Simulation summary

Q: What does DFT (r2SCAN) give for Ca3MgAu6Ge4 (space group Imm2)?
A: The formation energy relative to the convex hull is 25 meV per atom, the cohesive energy (E_coh) is 3.74 eV/atom, the N(EF) is 0.22 per eV per atom, the bare electronic specific heat coefficient γ is 7.3 mJ/(mol K²), the crystallographic density Dx is 9.59 g/cm3 and the E_form (SOC) is -0.612 eV/atom.

Q: What does DFT (r2SCAN) give for CaY₃In₂ (space group No. 51)?
A: The formation energy relative to the convex hull is 0.0 meV per atom, the cohesive energy (E_coh) is 3.71 eV/atom, the N(EF) is 0.45 per eV per atom, the bare electronic specific heat coefficient γ is 6.36 mJ/(mol K²) and the crystallographic density Dx is 5.16 g/cm3.

Q: What does DFT (r2SCAN) give for Sc6MnSn2 (space group P-62m)?
A: The formation energy relative to the convex hull is 16 meV per atom, the cohesive energy (E_coh) is 4.23 eV/atom, the N(EF) is 0.69 per eV per atom, the bare electronic specific heat coefficient γ is 14.76 mJ/(mol K²), the crystallographic density Dx is 4.51 g/cm3 and the E_form (SOC) is -0.459 eV/atom.

Q: What does r²SCAN+U give for ZnVO3 (space group Cmcm)?
A: The S_vib(50 K) is 7.0 J/(mol K), the S_vib(100 K) is 25.5 J/(mol K), the S_vib(200 K) is 65.0 J/(mol K), the S_vib(298 K) is 99.0 J/(mol K), the S_vib(600 K) is 173.0 J/(mol K) and the S_vib(1000 K) is 233.0 J/(mol K).

Task: estimate the r²SCAN+rVV10 result for BaAgSb₂ (space group No. 129).
Answer: formation energy relative to the convex hull 87 meV per atom, cohesive energy (E_coh) 3.37 eV/atom, N(EF) 0.77 per eV per atom, bare electronic specific heat coefficient γ 7.24 mJ/(mol K²), crystallographic density Dx 6.65 g/cm3 and E_form (SOC) -0.627 eV/atom

Q: What does DFT (r2SCAN) give for Y₅Ir₂Ag (space group No. 140)?
A: The formation energy relative to the convex hull is 4 meV per atom, the cohesive energy (E_coh) is 5.37 eV/atom, the N(EF) is 0.65 per eV per atom, the bare electronic specific heat coefficient γ is 12.24 mJ/(mol K²), the crystallographic density Dx is 7.78 g/cm3 and the E_form (SOC) is -0.642 eV/atom.

Q: What does DFT (r2SCAN) give for Y₂ZnGa₂ (space group No. 127)?
A: The formation energy relative to the convex hull is 89 meV per atom, the cohesive energy (E_coh) is 3.70 eV/atom, the N(EF) is 0.42 per eV per atom, the bare electronic specific heat coefficient γ is 5.00 mJ/(mol K²) and the crystallographic density Dx is 5.91 g/cm3.

Task: estimate the r²SCAN, harmonic, at constant volume result for Ta₅W₅Mo₂ (space group No. 123).
Answer: r2SCAN harmonic phonon heat capacity at 298 K 283 J/(mol K)

Task: estimate the DFT (r2SCAN) result for Hf3CuSi3 (space group C2/m).
Answer: formation energy relative to the convex hull 9 meV per atom, cohesive energy (E_coh) 6.05 eV/atom, N(EF) 0.33 per eV per atom, bare electronic specific heat coefficient γ 5.39 mJ/(mol K²), crystallographic density Dx 10.07 g/cm3 and E_form (SOC) -0.764 eV/atom

Task: estimate the DFT (r2SCAN) result for Y₃Ir₂PtZn₃ (space group No. 189).
Answer: formation energy relative to the convex hull 13 meV per atom, cohesive energy (E_coh) 4.91 eV/atom, N(EF) 0.56 per eV per atom, bare electronic specific heat coefficient γ 11.88 mJ/(mol K²), crystallographic density Dx 10.09 g/cm3 and E_form (SOC) -0.811 eV/atom

Task: estimate the DFT (r2SCAN) result for Ag₃F₈ (space group No. 14).
Answer: heat capacity at 50 K and constant volume 64 J/(mol K), heat capacity at 100 K and constant volume 129 J/(mol K), heat capacity at 200 K and constant volume 202 J/(mol K), heat capacity at 298 K and constant volume 234 J/(mol K), heat capacity at 600 K and constant volume 263 J/(mol K) and heat capacity at 1000 K and constant volume 270 J/(mol K)

Q: What does DFT (r2SCAN) give for Ca₂Au₃Ga₆ (space group No. 189)?
A: The formation energy relative to the convex hull is 9 meV per atom, the cohesive energy (E_coh) is 3.40 eV/atom, the N(EF) is 0.32 per eV per atom, the bare electronic specific heat coefficient γ is 8.4 mJ/(mol K²), the crystallographic density Dx is 8.17 g/cm3 and the E_form (SOC) is -0.552 eV/atom.

Task: estimate the DFT (r2SCAN) result for BaSr₂S₃ (space group No. 164).
Answer: min. optical phonon freq. at Γ (imag. as negative) 74.71 1/cm, coefficient of linear expansion at 300 K averaged over the three principal axes 12.74 ppm/K, linear thermal expansion coefficient perpendicular to the c axis at 300 K 12.73 ppm/K, c-axis coefficient of thermal expansion (CTE) at 300 K 12.76 ppm/K, mode-averaged Grüneisen parameter at T = 300 K 1.407 and constant-pressure heat capacity (Cp) at 300 K 144.90 J/(mol K)

Q: What does harmonic phonons in HSE06 (as a correction to r²SCAN's) give for pyrite-type GeO₂ (element: Ge)?
A: The high-to-low edge ratio of the lowest-lying vibrational band gap with the HSE06 hybrid functional (1 for a gapless spectrum) is 1, the ZPE (HSE06) is 84.4 meV per atom, the vibrational entropy at 298 K (HSE06) is 39.3 J/(mol K), the HSE06 harmonic constant-volume heat capacity CV at 298 K is 50.4 J/(mol K), the mean vibration frequency ⟨ω⟩ of germanium atoms at the HSE06 level is 270 1/cm and the HSE06-calculated mean force constant of the germanium sublattice is 374 N/m.
As measured, GeO2 (phase not stated) has a standard entropy of 13.21 cal/(mol K) (298 K) and a heat capacity of 52.1 J/(mol K) (298 K).

Q: What does DFT (r2SCAN) give for HfAgIn (space group No. 63)?
A: The formation energy relative to the convex hull is 49 meV per atom, the cohesive energy (E_coh) is 4.00 eV/atom, the N(EF) is 0.38 per eV per atom, the bare electronic specific heat coefficient γ is 2.67 mJ/(mol K²), the crystallographic density Dx is 11.15 g/cm3 and the E_form (SOC) is -0.124 eV/atom.

Q: What does DFT (r2SCAN) give for YAlSn₂ (space group No. 123)?
A: The formation energy relative to the convex hull is 101 meV per atom, the cohesive energy (E_coh) is 3.94 eV/atom, the N(EF) is 0.40 per eV per atom, the bare electronic specific heat coefficient γ is 3.76 mJ/(mol K²), the crystallographic density Dx is 6.20 g/cm3 and the E_form (SOC) is -0.378 eV/atom.

Q: What does DFT (r2SCAN) give for Li₅Sn₂ (space group No. 166)?
A: The S_vib(50 K) is 22.4 J/(mol K), the S_vib(100 K) is 63.0 J/(mol K), the S_vib(200 K) is 139.3 J/(mol K), the S_vib(298 K) is 198.1 J/(mol K), the S_vib(600 K) is 312.2 J/(mol K) and the S_vib(1000 K) is 399.7 J/(mol K).

Task: estimate the DFT (r2SCAN) result for NiIrZn (space group No. 107).
Answer: formation energy relative to the convex hull 90 meV per atom, cohesive energy (E_coh) 4.50 eV/atom, N(EF) 0.69 per eV per atom, bare electronic specific heat coefficient γ 4.86 mJ/(mol K²), crystallographic density Dx 13.7 g/cm3 and E_form (SOC) -0.097 eV/atom

Q: What does DFT (r2SCAN) give for Pr₂Ru₃Ge₅ (space group No. 128)?
A: The formation energy relative to the convex hull is 0.0 meV per atom, the N(EF) is 0.31 per eV per atom, the bare electronic specific heat coefficient γ is 7.3 mJ/(mol K²) and the crystallographic density Dx is 8.67 g/cm3.

Task: estimate the DFT (r2SCAN) result for LiSr₂Fe₂N₃ (space group No. 15).
Answer: S_vib(50 K) 12.0 J/(mol K), S_vib(100 K) 48.8 J/(mol K), S_vib(200 K) 122.4 J/(mol K), S_vib(298 K) 181.6 J/(mol K), S_vib(600 K) 304.8 J/(mol K) and S_vib(1000 K) 403.2 J/(mol K)

Q: What does r²SCAN+rVV10 give for Hg2GeSiAs4 (space group I-4)?
A: The S_vib(50 K) is 61.6 J/(mol K), the S_vib(100 K) is 130.4 J/(mol K), the S_vib(200 K) is 235.2 J/(mol K), the S_vib(298 K) is 306.4 J/(mol K), the S_vib(600 K) is 440.8 J/(mol K) and the S_vib(1000 K) is 541.6 J/(mol K).

Q: What does DFT (r2SCAN) give for Ba₂SrIn₂O₆ (space group No. 139)?
A: The S_vib(50 K) is 32 J/(mol K), the S_vib(100 K) is 102 J/(mol K), the S_vib(200 K) is 224 J/(mol K), the S_vib(298 K) is 314 J/(mol K), the S_vib(600 K) is 491 J/(mol K) and the S_vib(1000 K) is 627 J/(mol K).

Q: What does DFT (r2SCAN) give for Co₃Rh₂ (space group No. 139)?
A: The formation energy relative to the convex hull is 41 meV per atom, the cohesive energy (E_coh) is 5.00 eV/atom, the N(EF) is 0.78 per eV per atom, the bare electronic specific heat coefficient γ is 9.25 mJ/(mol K²) and the crystallographic density Dx is 10.29 g/cm3.

Task: estimate the PBEsol+DMFT result for Pt12Ni2Ru (space group I4/m).
Answer: Sommerfeld parameter γ 73.92 mJ/(mol K²)

Task: estimate the DFT (r2SCAN) result for Ca₂ZnSn (space group No. 38).
Answer: formation energy relative to the convex hull 98 meV per atom, cohesive energy (E_coh) 2.74 eV/atom, N(EF) 0.49 per eV per atom, bare electronic specific heat coefficient γ 4.64 mJ/(mol K²), crystallographic density Dx 3.83 g/cm3 and E_form (SOC) -0.522 eV/atom

Task: estimate the DFT (r2SCAN) result for RuOF (space group No. 84).
Answer: S_vib(50 K) 2.4 J/(mol K), S_vib(100 K) 11.7 J/(mol K), S_vib(200 K) 35.1 J/(mol K), S_vib(298 K) 55.8 J/(mol K), S_vib(600 K) 100.8 J/(mol K) and S_vib(1000 K) 137.1 J/(mol K)

Task: estimate the PBEsol+DMFT result for HfPd₂In (space group No. 123) (ε_[100] = -1.5%, uniaxial).
Answer: Sommerfeld parameter γ 4.796 mJ/(mol K²)

Task: estimate the r²SCAN+rVV10 result for α-Hg3S2Cl2 (space group I213).
Answer: S_vib(50 K) 69.3 J/(mol K), S_vib(100 K) 140.0 J/(mol K), S_vib(200 K) 237.3 J/(mol K), S_vib(298 K) 301.7 J/(mol K), S_vib(600 K) 420.0 J/(mol K) and S_vib(1000 K) 508.2 J/(mol K)

Q: What does r²SCAN+rVV10 give for ordered CoSe₀.₅S₀.₅ (space group No. 3)?
A: The formation energy relative to the convex hull is 126 meV per atom, the cohesive energy (E_coh) is 4.21 eV/atom, the N(EF) is 0.48 per eV per atom, the bare electronic specific heat coefficient γ is 2.26 mJ/(mol K²) and the crystallographic density Dx is 5.42 g/cm3.

Q: What does DFT (r2SCAN) give for RhPt (space group No. 166)?
A: The formation energy relative to the convex hull is 20 meV per atom, the cohesive energy (E_coh) is 5.57 eV/atom, the N(EF) is 1.58 per eV per atom, the bare electronic specific heat coefficient γ is 7.44 mJ/(mol K²), the crystallographic density Dx is 17.02 g/cm3 and the E_form (SOC) is -0.007 eV/atom.

Q: What does DFT (r2SCAN) give for Fe2Ni9Au (space group P4/mmm)?
A: The formation energy relative to the convex hull is 35 meV per atom, the cohesive energy (E_coh) is 4.60 eV/atom, the N(EF) is 0.65 per eV per atom, the bare electronic specific heat coefficient γ is 18.4 mJ/(mol K²), the crystallographic density Dx is 10.23 g/cm3 and the E_form (SOC) is -0.059 eV/atom.

Q: What does PBEsol+DMFT give for TaNbWSi6 (space group P2)?
A: The Sommerfeld parameter γ is 6.228 mJ/(mol K²).